DFT results

| formula | symmetry | functional | result |
|---|---|---|---|
| VCoSi | F-43m | DFT-LDA | unit-cell volume (Z = 4) 150.2 Å³ |
| C10H11NO3S | P-1 | r2SCAN+rVV10 | unit-cell volume (Z = 2) 481.0 Å³ |
| BaCd2PtSi | I4mm | PET-OMAD-S (machine-learned potential) | unit-cell volume (Z = 2) 229.4 Å³ |
| Ga5NPAs3 | Imm2 | r2SCAN meta-GGA | unit-cell volume 391.7 Å³; number of atoms in the cell 20 |
| ZnScNb2N5 | P3m1 | r2SCAN meta-GGA | unit-cell volume (9 atoms) 106.6 Å³ |
| Mg4KAs3 | R-3m | r2SCAN meta-GGA | unit-cell volume (hexagonal axes, Z = 3) 600.8 Å³ |
| Sr2PbO3 | P-3m1 | r2SCAN meta-GGA | unit-cell volume 104.2 Å³; number of atoms in the cell 6 |
| BaIr2Pd | R3m | HISS | unit-cell volume (hexagonal axes) 273.3 Å³; number of atoms in the cell 12 |
| ZrAu2 | I4/mmm | r2SCAN0 | unit-cell volume (6 atoms) 111.1 Å³ |
| L12 ZrAl3 | Pm-3m | PET-OMat-S (machine-learned potential) | unit-cell volume (Z = 1) 69.37 Å³; volume per atom 17.34 Å³ |
| InTe | Cmcm | r2SCAN+rVV10 | unit-cell volume 249.1 Å³; number of atoms in the cell 8 |
| Ga2SSe2 | Cc | r2SCAN meta-GGA | unit-cell volume (20 atoms) 486.7 Å³ |
| In2Ga3As2Bi3 | Imm2 | SevenNet-0 (machine-learned potential) | unit-cell volume (20 atoms) 633.8 Å³ |
| Sc2CoSiGe | C2/m | DFT-LDA | unit-cell volume 310.6 Å³; number of atoms in the cell 20 |
| NiPtTi2Ge2 | P-4m2 | DFT (PBEsol) | unit-cell volume 95.78 Å³; number of atoms in the cell 6 |
| IrV4C2 | Cmcm | r2SCAN meta-GGA | unit-cell volume (Z = 4) 315.8 Å³; volume per atom 11.28 Å³ |